Calculated properties

r²SCAN predicts that tetragonal GaInNa2Te4 (space group I-4) has a volume of the conventional unit cell of 578.2 Å³ and a number of formula units Z of 2.

r2SCAN+rVV10 predicts that tetragonal BeCd4S5 (space group I-4) has a volume of the conventional unit cell of 447.0 Å³ and a number of atoms in the cell of 20.

WC predicts that tetragonal AgNaSe (space group P4/nmm) has a volume of the conventional unit cell of 127.8 Å³ and a number of atoms in the cell of 6.

PET-OMAD-S (machine-learned potential) gives orthorhombic Hg7Pd (space group Pmm2) a volume of the conventional unit cell (8 atoms) of 186.2 Å³.